r2SCAN+rVV10 run on CsNa2NbSe4 in I-42m, no. 121 finished: net moment = 0.0 μB/atom
r2SCAN+rVV10 run on Rb2Li4Zn2Te7 in P2/m, no. 10 finished: net moment = 0.0 μB/atom
r2SCAN run on NiOsSi in F-43m finished: net moment = 0.0 μB/atom
HSEsol run on MgInPTe in Pmn21, no. 31 finished: net moment = 0.0 μB/atom
r2SCAN run on La3Mg2NbO9 in P-3m1 finished: net moment = 0.0 μB/atom
PBEsol run on BiWO3 in Pm-3m, no. 221 finished: net moment = 0.0 μB/atom
HSEsol run on KAg3S2 in P-3m1 finished: net moment = 0.0 μB/atom
r2SCAN+rVV10 run on PaO2F in P21/c finished: net moment = 0.0 μB/atom